Calculated properties

Sn$_{2}$SSe (space group No. 166) was studied in PBE, where its cell volume V (hexagonal axes, 12 atoms) equals 315.2 Å³.
Cd$_{4}$AgAl$_{3}$ (space group No. 123) was studied in vdW-DF3-opt1, where its cell volume V equals 152.8 Å³ and its number of atoms in the cell equals 8.
CuFe$_{2}$O$_{4}$ (space group No. 1) was studied in r2SCAN, where its cell volume V equals 146.4 Å³, its number of atoms in the cell equals 14 and its volume per atom equals 10.46 Å³.
Ba$_{2}$HgIn (space group No. 225) was studied in r2SCAN+D4, where its cell volume V (16 atoms) equals 594.9 Å³ and its volume per atom equals 37.18 Å³.
Within AM05, SrCd$_{2}$Sb$_{2}$ (space group No. 164) is found to have a cell volume V (5 atoms) of 149.3 Å³.
Within MACE-MPA-0+D3(BJ) (machine-learned potential), YLuCd$_{2}$P$_{2}$O$_{2}$ (space group No. 10) is found to have a cell volume V of 284.2 Å³ and a number of atoms in the cell of 16.
infinite-layer SrCoO$_{2}$ was studied in rigid-ion Morse (force field) (remark: doubtful: it relaxed to a cell whose proportions differ from the given one's by over 8%), where its cell volume V (4 atoms) equals 56.12 Å³.
TcCo$_{5}$Ga$_{2}$ (space group No. 139) was studied in r2SCAN, where its cell volume V (Z = 2) equals 191.0 Å³ and its volume per atom equals 11.94 Å³.
Within EAM (force field), Fe3Co2Pd (space group P-3m1) is found to have a cell volume V of 71.70 Å³ and a number of atoms in the cell of 6.
Within rev-vdW-DF2, Cr$_{2}$GaC (space group No. 194) is found to have a cell volume V of 88.32 Å³ and a number of formula units Z of 2.
BaAgAuSiSe$_{4}$ (space group No. 5) was studied in LDA, where its cell volume V equals 397.3 Å³ and its number of formula units Z equals 2.
Pd$_{5}$AgP (space group No. 123) was studied in PBEsol, where its cell volume V (7 atoms) equals 104.7 Å³.